Calculated properties

We ran r²SCAN+rVV10 shifted to the HSE06 gap on HgPdSe2 [C2/m] and found that its long-wavelength index of refraction is 3.40, its electronic contribution to the dielectric constant is 11.5, its index of refraction at 589 nm is 4.67, its Δn (long-wavelength limit) is 0.406, its Δn at 589 nm is 1.132 and its direct optical absorption onset E_onset at 1 μm⁻¹ is 1.95 eV. We ran r2SCAN meta-GGA on Mg3Rh2Ga2 [R-3m, No. 166] and found that its ρλ along the worst axis is 23.4 ×10⁻¹⁶ Ω m². When Ca5SeS4 [C2/m] (at 600 K) is calculated with r2SCAN meta-GGA, the 3rd-order/2nd-order force ratio in percent for thermal displacements with classical statistics is 24, the four-phonon percentage of the total scattering rate of heat-carrying phonons is 16 and the coherence contribution to lattice thermal conductivity in percent is 8. When RbInAs4 [C2, No. 5] is calculated with r²SCAN+rVV10, the elastic shear modulus is 14 GPa and the modulus of elasticity in tension is 34 GPa. We ran DFT (PBEsol) on Al6N5As [R3] (-1% biaxial strain in the (0001) plane) and found that its E(ε) − E(0) is 2.825 meV atom⁻¹ and its ⟨σ∥⟩ (tension positive) is -3.757 GPa. When La3Be2P4N11 [P4bm, No. 100] is calculated with r2SCAN meta-GGA, the elastic shear modulus is 76 GPa and the modulus of elasticity in tension is 191 GPa. When FePTe [P21/c, No. 14] is calculated with r2SCAN meta-GGA, the average volume per atom is 16.6 A^3/atom. When Ca3Mg2Al [P4/mmm, No. 123] is calculated with r2SCAN meta-GGA, the R(450 nm) is 55 %, the R(550 nm) is 61 %, the R(633 nm) is 60 % and the R(650 nm) is 60 %. When V2O3F [C2, No. 5] is calculated with HSE06 hybrid DFT, the calculated band gap is 2.06 eV. When SrLi2Pt [Cmcm, No. 63] is calculated with r2SCAN meta-GGA, the average volume per atom is 22.7 A^3/atom. When LaIn8 [I4/mmm] is calculated with r2SCAN meta-GGA, the ⟨V_Bader⟩(La) is 25.1 Å^3 and the ⟨V_Bader⟩(In) is 26.9 Å^3. When conduction electrons in KNbS2 [P63/mmc, No. 194] is calculated with HSE06 + SOC, the peak τ-scaled power factor σS²/τ at 600 K is 69 ×10¹⁰ W/(m K² s) and the peak τ-scaled power factor σS²/τ at 900 K is 94 ×10¹⁰ W/(m K² s). When conduction electrons in Bi2S6O21 [P-1, No. 2] is calculated with r²SCAN + SOC (remark: The electrons are so heavy that they may hop rather than move in bands, which the calculation assumes), the peak τ-scaled power factor σS²/τ at 300 K is 3.4 ×10¹⁰ W/(m K² s), the peak τ-scaled power factor σS²/τ at 600 K is 2.8 ×10¹⁰ W/(m K² s) and the peak τ-scaled power factor σS²/τ at 900 K is 2.3 ×10¹⁰ W/(m K² s). We ran r2SCAN meta-GGA on ScPd5Zn4 [P4/mmm, No. 123] and found that its ΔHf is -0.65 eV atom⁻¹. We ran r2SCAN meta-GGA on the (100) surface of half-Heusler ScNiSb [F-43m] (no spin) and found that its surface energy per unit area is 1.55 J/m². When CuAl3Se5 [P1, No. 1] is calculated with r2SCAN meta-GGA, the incompressibility is 46 GPa. When Fe13Ge3 [Pm-3m, No. 221] (uniaxial [111] strain of -1.5%) is calculated with HSE06 hybrid DFT, the calculated band gap is 0.00 eV. When C12H14CoN4O6S2 [P21/c, No. 14] is calculated with r²SCAN+rVV10, the average volume per atom is 10.9 A^3/atom. We ran r²SCAN+rVV10 on Rb2VTe2S [P-1, No. 2] and found that its S quadrupolar coupling constant CQ (absolute value) is 3.90 MHz and its highest ν_NQR(S) is 2.12 MHz. When the point defect H_i in BaPt2S3 [P41212, No. 92] is calculated with r²SCAN with HSE06 band edges, the (+1/0) thermodynamic transition level above the valence band edge is 1.25 eV, the (+1/0) thermodynamic transition level below the conduction band edge is 0.82 eV, the (0/-1) thermodynamic transition level above the valence band edge is 1.33 eV and the (0/-1) thermodynamic transition level below the conduction band edge is 0.74 eV. We ran r2SCAN meta-GGA on HfMoB2 [Amm2, No. 38] and found that its elastic shear modulus is 200 GPa, its modulus of elasticity in tension is 475 GPa, its Poisson's coefficient ν is 0.19, its ρ is 10.8 g/cc, its bulk modulus B is 256 GPa and its elastic anisotropy (universal index) is 0.09. When ordered SrCu3Ga0.5Al0.5 [R-3m, No. 166] is calculated with r2SCAN meta-GGA, the width of the energy range where the principal components of Re ε differ in sign is 0.00 eV and the interband ε2 averaged over 800–2500 nm is 45. We ran r²SCAN with HSE06 band edges on a ZrGe contact on Ge(111) and found that its Ec − EF at the interface is 0.16 eV and its EF − Ev at the interface is 0.49 eV. We ran PET-OMat (a learned potential that was trained on PBE), at its own relaxed structure and not DFT's on strontium tetraborate [Pmn21, No. 31] and found that its ΔHf is -2.61 eV atom⁻¹. As measured, it has a formation enthalpy of -3332.6 kJ/mol (orthorhombic, 298 K).